r²SCAN predicts that monoclinic Si7C (Pm) has a unit-cell volume of 138.4 Å³ and a number of formula units Z of 1.
HSE predicts that orthorhombic Y2TiN3 (Cmmm) has a unit-cell volume of 308.2 Å³ and a number of formula units Z of 4.
r²SCAN predicts that triclinic GdY3RuI5 (P1) has a unit-cell volume (20 atoms) of 706.0 Å³ and a volume per atom of 35.30 Å³.
HSE gives tetragonal Ag2LiSbTe4 (I-42m) a unit-cell volume (16 atoms) of 534.4 Å³.
SevenNet-0 (machine-learned potential) gives rhombohedral ScGaAl2O6 (R3) a unit-cell volume (hexagonal axes) of 301.9 Å³ and a number of formula units Z of 3.
r²SCAN+rVV10 gives LiRaBr3 (Pm-3m) a unit-cell volume (Z = 1) of 139.4 Å³.
GAM gives tetragonal PtAuSn4 (P4/mmm) a unit-cell volume of 155.4 Å³ and a number of atoms in the cell of 6.
MACE-MPA-0 (machine-learned potential) gives trigonal Eu2MgH6 (P-3m1) a unit-cell volume of 101.5 Å³, a number of formula units Z of 1 and a volume per atom of 11.28 Å³.
GGA-PBEsol gives cubic LaCe3Ni4Bi4 (P-43m) a unit-cell volume (12 atoms) of 278.6 Å³.
r²SCAN predicts that tetragonal LuO(OH) (I4/m) has a unit-cell volume of 450.2 Å³, a number of formula units Z of 8 and a volume per atom of 14.07 Å³.
GGA-PBEsol gives rhombohedral ScTiN2 (R-3m) a unit-cell volume (hexagonal axes, Z = 3) of 121.0 Å³.
PET-OMat-S (machine-learned potential) predicts that orthorhombic Cu2HgSnS4 (Ama2) has a unit-cell volume (Z = 4) of 705.1 Å³.
PBE+U predicts that tetragonal K2MnSe2O7 (P-421m) has a unit-cell volume of 450.5 Å³, a number of atoms in the cell of 24 and a volume per atom of 18.77 Å³.
r²SCAN gives triclinic TiCu3Si3 (P-1) a unit-cell volume of 361.2 Å³, a number of formula units Z of 4 and a volume per atom of 12.90 Å³.
SevenNet-0 (machine-learned potential) predicts that monoclinic SrAg2SnS3Se (P21) has a unit-cell volume of 407.8 Å³, a number of formula units Z of 2 and a volume per atom of 25.49 Å³.
GGA-PBE predicts that rhombohedral Na2TaNbO6 (R-3) has a unit-cell volume (hexagonal axes) of 364.7 Å³ and a number of formula units Z of 3.
r²SCAN gives Y2Zn7In (P-4m2) a unit-cell volume (10 atoms) of 185.2 Å³.
PET-MAD-S 1.6 (machine-learned potential) predicts that gamma-TiCu (P4/nmm) has a unit-cell volume of 56.55 Å³ and a number of formula units Z of 2.
r²SCAN predicts that cubic AcFeO3 (Pm-3m) has a unit-cell volume (Z = 1) of 62.70 Å³ and a volume per atom of 12.54 Å³.
LDA predicts that monoclinic InScAl2Se6 (Cm) has a unit-cell volume (20 atoms) of 462.8 Å³ and a volume per atom of 23.14 Å³.
optB88-vdW predicts that rhombohedral K2SrAu4 (R-3m) has a unit-cell volume (hexagonal axes) of 571.2 Å³ and a number of atoms in the cell of 21.
r²SCAN predicts that orthorhombic Ta2AuAg (Pmma) has a unit-cell volume of 141.0 Å³ and a number of atoms in the cell of 8.
MACE-MPA-0 (machine-learned potential) predicts that orthorhombic Ru2NiSi6 (Immm) has a unit-cell volume (18 atoms) of 258.8 Å³ and a volume per atom of 14.38 Å³.
r²SCAN predicts that hexagonal MgFe6Ge6 (P6/mmm) has a unit-cell volume (13 atoms) of 179.9 Å³.
r²SCAN gives tetragonal Hf2Ni2Sn (P42/mnm) a unit-cell volume (20 atoms) of 332.2 Å³.
SevenNet-0 (machine-learned potential) predicts that delta-WN (P-6m2) has a unit-cell volume of 20.80 Å³ and a number of atoms in the cell of 2.
r²SCAN predicts that hexagonal WSiC2 (P63mc) has a unit-cell volume (Z = 2) of 93.09 Å³.
r²SCAN+rVV10 predicts that monoclinic Sr(OH)F (Cm) has a unit-cell volume (Z = 10) of 477.2 Å³.
GGA-PBEsol gives monoclinic KSc2NbO6 (C2/m) a unit-cell volume (40 atoms) of 495.0 Å³.
PET-MAD-S 1.6 (machine-learned potential) predicts that InAl3P2Bi2 (Cmm2) has a unit-cell volume (16 atoms) of 434.2 Å³.
r²SCAN predicts that tetragonal Ca2MgIn3 (P4/mmm) has a unit-cell volume (6 atoms) of 157.0 Å³ and a volume per atom of 26.17 Å³.
r²SCAN gives hexagonal ZrN (P63/mmc) a unit-cell volume (8 atoms) of 98.24 Å³.